Calculated properties

TASK predicts that Ru₅Mn (P2/m) (remark: another spin order may be lower) has a net magnetic moment of 1.77 μB/formula unit.

r2SCAN+rVV10 predicts that NH₄AgCl₄ (P-4) has a net magnetic moment of 0.00 μB/formula unit.